{"formula": "cubic Zr3TiO8", "sg": "P-43m", "xc": "rigid-ion Morse (force field)", "volume [Å³/atom]": 11}
{"formula": "Ba2TiO4", "sg": "P21/c", "case": "(010) surface, ending in half a plane of Ba2O2 over Ba, 2 O, Ti, O, O, Ti, 2 O, Ba and Ba2O2, from the bulk band edges", "xc": "r2SCAN", "surface electron affinity [eV]": -0.3}
{"formula": "crystalline MgTa on amorphous Al2O3 with 7 O/nm² between them", "xc": "r²SCAN with HSE06 band edges", "remark": "a learned potential made the glass; doubtful", "hole barrier [eV]": 5.051}
{"formula": "PtTe2 monolayer on a Mo(110) electrode", "xc": "r²SCAN+rVV10 with HSE06 band edges", "remark": "this method failed a lab check: a barrier's change between two contacts, against spectra", "electron barrier [eV]": 1.01, "hole barrier [eV]": -0.362}
{"formula": "tetragonal V6MnNi", "sg": "P4/mmm", "xc": "r2SCAN", "nearest neighbours (V–Mn) [Å]": 2.53, "nearest neighbours (V–V) [Å]": 2.53, "nearest neighbours (V–Ni) [Å]": 2.55}
{"formula": "tetragonal BaGd2PtO5", "sg": "P4/mbm", "xc": "r2SCAN", "hole mass (in the ab plane) [m_e]": 5.0, "hole mass (along c) [m_e]": 1.1}
{"formula": "Ag2CdGeSeTe3", "sg": "Cm", "case": "+2% uniaxial strain along [100]", "xc": "MACE-MPA-0 (machine-learned potential)", "remark": "without LO-TO splitting", "top optical phonon [cm-1]": 198}
{"formula": "SrCaYRuO6", "sg": "Pc", "case": "(011) surface, ending in half a plane of Y over O, from the bulk band edges", "xc": "r2SCAN", "surface electron affinity [eV]": 1.4}
{"formula": "tetragonal La5YAg4", "sg": "P4/mmm", "xc": "r2SCAN", "calculated band gap [eV]": 0.0}
{"formula": "tetragonal Ta2RuPdSn2", "sg": "I-42d", "xc": "r2SCAN", "volume [Å³/atom]": 20}
{"formula": "cubic NaLi2P", "sg": "Fm-3m", "xc": "PBEsol", "hole mass (harmonic mean over directions) [m_e]": 0.359, "shear modulus (Hill average) [GPa]": 29.52, "Young's modulus (Hill average) [GPa]": 71.13, "elastic constant C11 [GPa]": 73.27, "elastic constant C12 [GPa]": 23.64}
{"formula": "tetragonal NbNi", "sg": "P4/mmm", "case": "(110) face, t_film = 5.7 Å", "xc": "HISS+SOC", "work function [eV]": 4.0}
{"formula": "La2ZrS5", "sg": "Pnma", "case": "(100) surface, ending in S over S and 2 La", "xc": "r2SCAN", "surface energy [J/m2]": 0.9}
{"formula": "K2Ca6Si4O15", "sg": "P2/c", "case": "O vacancy, site 4g at 0.29 0.49 0.99, in the growth that favours it most", "xc": "r²SCAN with HSE06 band edges", "remark": "further charges may be stable", "formation energy with Fermi level in mid gap [eV]": 0.43}
{"formula": "monoclinic BaGeAs2O8", "sg": "C2/m", "case": "(001)-plane biaxial strain: -1.6%", "xc": "r2SCAN", "onset of strong absorption (10 per μm) [eV]": 5.408, "reflectance at 589 nm [%]": 8.686, "refractive index at 589 nm": 1.836, "extinction coefficient at 589 nm": 0.000, "refractive index at 193 nm": 2.231, "extinction coefficient at 193 nm": 0.407}
{"formula": "monoclinic Li2SmSbS4", "sg": "P2/m", "xc": "r2SCAN", "remark": "4f levels left out", "energy above hull [meV/atom]": 30, "density [g/cm³]": 4.10, "formation energy with spin-orbit coupling [eV/atom]": -1.397}
{"formula": "monoclinic Hf4BCS2", "sg": "P2/m", "xc": "r2SCAN", "wavelength (dip in reflectance) [nm]": 570, "reflectance (dip in reflectance) [%]": 32}
{"formula": "NbIr3 deposited on AlSb(110)", "xc": "r2SCAN", "interface energy [J/m²]": 1.02}
{"formula": "orthorhombic NaCdAs", "sg": "Pnma", "xc": "r2SCAN", "energy above hull [meV/atom]": 0.0, "cohesive energy [eV/atom]": 2.18, "density [g/cm³]": 5.14}
{"formula": "Cs2Sc2TiS6", "sg": "C2/m", "xc": "r²SCAN+rVV10", "mean Bader basin volume (Cs) [Å³]": 34.7, "mean Bader basin volume (Sc) [Å³]": 10.1, "mean Bader basin volume (Ti) [Å³]": 9.0, "mean Bader basin volume (S) [Å³]": 29.7}
{"formula": "orthorhombic SrYCuS3", "sg": "Cmcm", "xc": "r2SCAN", "remark": "without LO-TO splitting", "top optical phonon [cm-1]": 303}
{"formula": "hexagonal Ba2Ge5Si3O18", "sg": "P-6", "case": "hole carriers", "xc": "r²SCAN + SOC", "Seebeck coefficient at 900 K (doping 1e+18 per cm³) [μV/K]": 790, "Seebeck coefficient at 900 K (doping 1e+19 per cm³) [μV/K]": 592, "Seebeck coefficient at 900 K (doping 1e+20 per cm³) [μV/K]": 393, "Seebeck coefficient at 900 K (doping 1e+21 per cm³) [μV/K]": 195}
{"formula": "hexagonal La2Ni2GeP", "sg": "P-6m2", "xc": "r2SCAN", "colour CIELAB (L*)": 72, "colour CIELAB (a*)": 3, "colour CIELAB (b*)": 3, "colour CIELAB (C*)": 4}
{"formula": "wurtzite GaSb", "sg": "P63mc", "xc": "r²SCAN + SOC", "remark": "The undoped crystal's own electrons and holes change the coefficient by 10 μV/K or more up to 10¹⁹ per cm³ at 600 K and up to 10¹⁹ at 900 K, and the second set's often at heavier doping and lower temperature too. Those values, of which some even have their sign reversed, hang on the gap, and on giving electrons and holes the same relaxation time. r2SCAN usually makes a gap too narrow. HSE06 gives these bands a gap of 0.50 eV", "undoped conductivity over relaxation time (a, 300 K) [×10¹⁸ per Ω m s]": 0.016, "undoped conductivity over relaxation time (a, 600 K) [×10¹⁸ per Ω m s]": 0.39, "undoped conductivity over relaxation time (a, 900 K) [×10¹⁸ per Ω m s]": 1.5, "undoped conductivity over relaxation time (c, 300 K) [×10¹⁸ per Ω m s]": 0.0027, "undoped conductivity over relaxation time (c, 600 K) [×10¹⁸ per Ω m s]": 0.097, "undoped conductivity over relaxation time (c, 900 K) [×10¹⁸ per Ω m s]": 0.61}